First-principles data

r2SCAN run on Au2 Hf1 In1 in P4/mmm finished: states at the Fermi level = 0.42 per eV per atom
r2SCAN run on C1 Ge3 Ho5 in P6₃/mcm finished: states at the Fermi level = 0.71 per eV per atom
r2SCAN run on Ni1 Sn2 in Fm3̄m finished: states at the Fermi level = 0.37 per eV per atom
r2SCAN run on NbCrGaC in P-6m2 finished: states at the Fermi level = 0.40 per eV per atom
r2SCAN run on rock-salt holmium arsenide finished: states at the Fermi level = 0.082 per eV per atom
r2SCAN run on Ru2 Si3 Y3 in Cmcm finished: states at the Fermi level = 0.38 per eV per atom
r2SCAN run on Ge3 Ir4 La2 P1 in P4̄m2 finished: states at the Fermi level = 0.36 per eV per atom
r2SCAN run on Ba4LaBi3O12 in Im-3m finished: states at the Fermi level = 0.18 per eV per atom
r2SCAN run on Al1 Ru1 Y1 in Pnma finished: states at the Fermi level = 0.47 per eV per atom
r2SCAN run on Al1 C2 Sb1 Sc4 in P6̄m2 finished: states at the Fermi level = 0.27 per eV per atom
r2SCAN run on Ba1 La2 Si6 in P6/mmm finished: states at the Fermi level = 0.58 per eV per atom
r2SCAN run on In1 Pt9 Sc2 in P4/mmm finished: states at the Fermi level = 0.73 per eV per atom
r2SCAN run on Ir1 La3 Rh2 in C2/m finished: states at the Fermi level = 0.34 per eV per atom
r²SCAN+U+rVV10 run on Ag1 Br3 Cu1 in C2/c finished: states at the Fermi level = 0.97 per eV per atom
r²SCAN+U run on Mn2 O9 Sc1 Sr3 in P3̄m1 finished: states at the Fermi level = 0.23 per eV per atom
r2SCAN run on Ba3 In4 Pd4 in I4̄3m finished: states at the Fermi level = 0.50 per eV per atom
r2SCAN run on Sc3 Sn2 Zr1 in P4̄m2 finished: states at the Fermi level = 0.27 per eV per atom
r2SCAN run on Cu1 S1 Zr3 in Cmcm finished: states at the Fermi level = 0.97 per eV per atom
r2SCAN run on Ge4 Ir1 Pd3 Sc2 in P4̄m2 finished: states at the Fermi level = 0.49 per eV per atom
r2SCAN run on Bi2 Nb1 Ti8 in C2/m finished: states at the Fermi level = 0.44 per eV per atom
r²SCAN+rVV10 run on YSb3 in Pmm2 finished: states at the Fermi level = 0.049 per eV per atom
r2SCAN run on Sc2ZnAl in Fm-3m finished: states at the Fermi level = 0.60 per eV per atom
r2SCAN run on CaY2Au3In3 in Amm2 finished: states at the Fermi level = 0.46 per eV per atom
r²SCAN+rVV10 run on K2BaHgBi2 in Pmc21 finished: states at the Fermi level = 0.014 per eV per atom